Within DFT-HSE06, a (100) slab of BaGe(AsO<sub>4</sub>)<sub>2</sub> (C2/m) (outermost layer O, subsurface O and As, from the bulk band edges) is found to have a CBM depth below vacuum of 4.92 eV.

Within r2SCAN with spin–orbit coupling, electron carriers in CaAl<sub>2</sub>As<sub>2</sub>O<sub>7</sub> (R32) is found to have a S at carrier concentration 1e+18 cm⁻³ and T = 600 K of -706 μV K⁻¹, a S at carrier concentration 1e+19 cm⁻³ and T = 600 K of -507 μV K⁻¹, a S at carrier concentration 1e+20 cm⁻³ and T = 600 K of -309 μV K⁻¹ and a S at carrier concentration 1e+21 cm⁻³ and T = 600 K of -114 μV K⁻¹.

Within r2SCAN with HSE06 band edges, the Sc<sub>Mg</sub> defect in strontium magnesium fluoride (Cmc2<sub>1</sub>) is found to have a number of unpaired spins in charge state +1 of 0.00, a number of unpaired spins in charge state 0 of 1 and a number of unpaired spins in charge state -1 of 0.00.

Within DFT-r2SCAN, Li<sub>3</sub>Mn<sub>4</sub>CoNi<sub>4</sub>Si<sub>4</sub> (P-43m) is found to have a modulus of rigidity (G) of 80 GPa and an elastic modulus of 202 GPa.